Computed values

HSEsol predicts that Ag16PbMg7Ge8Se32 [P1] has a cell volume V of 1624 Å³ and a number of atoms in the cell of 64.
r2SCAN meta-GGA predicts that Ba2PbSe4 [#11] has a conventional cell volume of 478.4 Å³ and a number of formula units Z of 2.
PBE+D3(BJ) gives InVSe4 [#10] a unit cell volume of 132.3 Å³ and a number of atoms in the cell of 6.
r2SCAN+U predicts that Hg2NpBr4 [#2] has a volume of the unit cell (Z = 2) of 481.2 Å³.
DFT (PBEsol) predicts that RuCuGaAl [#216] has a conventional cell volume of 209.9 Å³, a number of atoms in the cell of 16 and a volume per atom of 13.12 Å³.
r2SCANh predicts that MgZrTe2 [#194] has a volume of the unit cell of 200.9 Å³ and a number of atoms in the cell of 8.
HSE06 hybrid DFT predicts that TaNiCo4 [F-43m] has a unit cell volume (Z = 4) of 294.7 Å³ and a volume per atom of 12.28 Å³.
HISS gives Mo4AuGeC2 [P-6m2] a cell volume (Z = 1) of 106.1 Å³.
SevenNet-l3i5 (machine-learned potential) gives Ti2CoIn [#216] a volume of the unit cell (16 atoms) of 257.0 Å³ and a volume per atom of 16.06 Å³.
r2SCAN meta-GGA gives Zn2ScNO2 [#36] a unit cell volume (24 atoms) of 297.7 Å³.
r2SCAN meta-GGA gives PbAs4O12 [#148] a cell volume V (hexagonal axes) of 1410 Å³ and a number of atoms in the cell of 102.
r2SCAN+U gives rhodium vanadate [#63] a unit cell volume (24 atoms) of 288.2 Å³ and a volume per atom of 12.01 Å³.
r2SCAN meta-GGA predicts that Ti4RuGe [P21/m] has a unit cell volume (Z = 8) of 743.5 Å³ and a volume per atom of 15.49 Å³.
HSEsol predicts that manganese(II) oxide [#36] (remark: doubtful: it relaxed to a cell whose proportions differ from the given one's by over 8%) has a volume of the unit cell (Z = 4) of 102.1 Å³.
DFT-LDA gives lead [#225] a volume of the conventional unit cell (4 atoms) of 114.2 Å³.
DFT (PBEsol) gives ditantalum nitride [#194] a unit-cell volume (Z = 2) of 79.21 Å³.
PET-MAD-S 1.6 (machine-learned potential) gives Sr4AlNbO8 [#12] a conventional cell volume of 382.4 Å³ and a number of formula units Z of 2.
r2SCAN+rVV10 predicts that BaInGe2Se6 [C2/c] has a unit-cell volume (Z = 4) of 1125 Å³.
r2SCAN meta-GGA gives PbSn4S2Te3 [I4/mmm] a cell volume V (Z = 2) of 602.4 Å³.
r2SCAN+rVV10 predicts that Co5PdTe12 [C2/m] has a cell volume of 843.8 Å³ and a number of formula units Z of 2.
DFT (PBEsol) predicts that hR24-WB3 [R-3m] has a unit cell volume (hexagonal axes) of 218.1 Å³ and a number of atoms in the cell of 24.
PBE0 predicts that In6PSb3As2 [#5] has a volume of the conventional unit cell of 743.2 Å³ and a number of formula units Z of 2.
r2SCAN meta-GGA gives BaCoS2 [#11] a volume of the unit cell (Z = 2) of 185.2 Å³ and a volume per atom of 23.15 Å³.
HISS predicts that Rh4As4Se3S [#8] has a cell volume V of 419.8 Å³, a number of formula units Z of 2 and a volume per atom of 17.49 Å³.
r2SCAN meta-GGA gives Sr2InF7 [P21/c] a unit cell volume (40 atoms) of 557.2 Å³.
r2SCAN meta-GGA predicts that NiRhIr2 [#119] has a unit cell volume of 106.1 Å³ and a number of formula units Z of 2.
HSE06 hybrid DFT predicts that NaCuSe [#194] has a cell volume V of 121.7 Å³ and a number of atoms in the cell of 6.
PET-MAD-S 1.6 (machine-learned potential) gives In3PAsSb [#44] a unit cell volume of 354.0 Å³ and a number of atoms in the cell of 12.
r2SCAN meta-GGA predicts that Y5Nb2O12 [#12] has a conventional cell volume (Z = 2) of 510.3 Å³.
DFT (PBE) gives Zn2SnSiO6 [#146] a conventional cell volume (hexagonal axes) of 318.3 Å³ and a number of formula units Z of 3.
MACE-MPA-0 (machine-learned potential) gives V2Co3NiSi6 [#160] a cell volume (hexagonal axes) of 482.6 Å³ and a number of formula units Z of 3.
HSE06 hybrid DFT gives In4Al2Si3O11 [P21212] a volume of the conventional unit cell (Z = 2) of 675.6 Å³ and a volume per atom of 16.89 Å³.